DFT results

formula  space group  theory  remark  result
Ba2S3  I41md  r²SCAN  signs depend on the cell's orientation  second-harmonic coefficient (d33) 22.4 pm/V; second-harmonic coefficient (d31) 2.19 pm/V
GaAl(PO4)2  C2  r²SCAN  signs depend on the cell's orientation  second-harmonic coefficient (d16) -0.39 pm/V; second-harmonic coefficient (d14) -0.25 pm/V; second-harmonic coefficient (d23) 0.17 pm/V; second-harmonic coefficient (d22) -0.09 pm/V
ZnInGaSe3S  P1  r²SCAN  signs depend on the cell's orientation  second-harmonic coefficient (d14) 28.9 pm/V; second-harmonic coefficient (d32) -3.13 pm/V; second-harmonic coefficient (d31) 2.63 pm/V; second-harmonic coefficient (d12) 2.54 pm/V; second-harmonic coefficient (d13) -2.01 pm/V; second-harmonic coefficient (d11) -1.58 pm/V
BaAl(BO3)F2  P-62c  r²SCAN  signs depend on the cell's orientation  second-harmonic coefficient (d11) 1.00 pm/V